Sr3TiGe2O9 (P-3m1) | r²SCAN + spin-orbit coupling | spin-orbit-induced spin splitting in the valence band: 0.00 meV | valence-band spin-splitting strength α_v: 0.00 eV Å | magnitude of the conduction-band spin splitting: 0.00 meV | coefficient α of the linear-in-k spin splitting in the conduction band: 0.00 eV Å
HfGe2 on top of Ga2AsP(001) | DFT-r2SCAN | interfacial energy per unit area (γ_int): 0.39 J/m^2
CaTa4O11 (P6322) | DFT-r2SCAN | bulk elastic modulus: 189 GPa
MnNbTe5 (P21/m) | r²SCAN+rVV10 | EFG tensor eigenvalue V_zz for Mn: -1.34 ×10²¹ V/m² | electric field gradient asymmetry η at the manganese nucleus: 0.46 | Mn quadrupolar coupling magnitude: 10.7 MHz | maximum manganese nuclear quadrupole resonance (NQR) frequency: 3.10 MHz | EFG tensor eigenvalue V_zz for Nb: -3.02 ×10²¹ V/m² | electric field gradient asymmetry η at the niobium nucleus: 0.82
bilayer with WTeSe on top of W0.75Mo0.25Se2 | r²SCAN+rVV10 with HSE06 band edges (remark: this method failed a lab check: barrier for holes) | valence band offset E_v(bottom layer) − E_v(top layer): 0.045 eV
rhombohedral dibismuth tritelluride | r²SCAN+rVV10 | theoretical density: 7.56 g/cm³ | ΔE vs. competing phases: -64 meV per atom | E_coh: 2.77 eV per atom; vs measured: density 7.7 g/cm³ (300 K), cohesive energy 2.34 eV per atom (heats of formation)
ZnMnScS4 (Imma) | DFT-r2SCAN | 3d-projected local density of states at the Fermi level per eV per zinc atom: 0.007 | 3d-projected local density of states at the Fermi level per eV per manganese atom: 0.38 | 3d-projected local density of states at the Fermi level per eV per scandium atom: 0.048 | 3p-projected local density of states at the Fermi level per eV per sulfur atom: 0.19
SrCaYRuO6 (Pc) | DFT-HSE06 | computed direct band gap: 2.83 eV